Calculated properties

At the r²SCAN+U level, FeTa3(PO4)6 (R3) shows an average Bader volume of Fe of 7.3 Å3, an average Bader volume of Ta of 8.9 Å3, an average Bader volume of P of 2.8 Å3 and an average Bader volume of O of 16.3 Å3.
According to r²SCAN+rVV10, Na3Mn2PaTe6 (C2/m) has an average Bader volume of Na of 10.0 Å3, an average Bader volume of Mn of 14.3 Å3, an average Bader volume of Pa of 21.9 Å3 and an average Bader volume of Te of 44.3 Å3.
According to r²SCAN+U, Rb2HgNpCl6 (R3) has an average Bader volume of Rb of 29.5 Å3, an average Bader volume of Hg of 48.0 Å3, an average Bader volume of Np of 18.4 Å3 and an average Bader volume of Cl of 35.7 Å3.
At the r²SCAN level, CrFe4Co (P4/mmm) shows an average Bader volume of Cr of 11.2 Å3, an average Bader volume of Fe of 11.7 Å3 and an average Bader volume of Co of 11.9 Å3.